Calculated properties

[r2SCAN] Th-Co-Ga compound ThCoGa in P-62m: B_0 = 118 GPa
[r2SCAN] YMgVO4F2 in P-1, no spin: V/N = 13.4 Å³ per atom
[HSE06] lithium cadmium chloride (LiCdCl3) in P2_1/m: computed lowest direct bandgap = 5.29 eV, computed band gap including spin-orbit coupling = 5.22 eV
[r2SCAN+rVV10] Sn-Bi compound Sn4Bi in P2_1/c: Bi 6p orbital occupancy per atom = 3.1, occupied Bi 6p band center relative to the Fermi level = -2.85 eV
[r2SCAN+SOC] Co2CrGa Heusler alloy: orbital moment per Co atom (M ∥ a) = 0.014 Bohr magnetons
[r2SCAN] strontium lead uranium oxide (SrPb2UO8) in Cmmm: effective mass of electrons = 0.78 m₀
[r2SCAN] nickel indium germanide (Ni2InGe) in P2_1/m: nickel 3d density of states at the Fermi energy per eV per nickel atom = 0.36, indium 5s density of states at the Fermi energy per eV per indium atom = 0.054, indium 5p density of states at the Fermi energy per eV per indium atom = 0.28, germanium 4s density of states at the Fermi energy per eV per germanium atom = 0.051, germanium 4p density of states at the Fermi energy per eV per germanium atom = 0.34
[r2SCAN+rVV10] potassium lithium bismuth chloride (KLiBiCl5) in C2/c: mean Bader effective charge Q_B of K = 0.88 e, mean Bader effective charge Q_B of Li = 0.90 e, mean Bader effective charge Q_B of Bi = 1.78 e, mean Bader effective charge Q_B of Cl = -0.71 e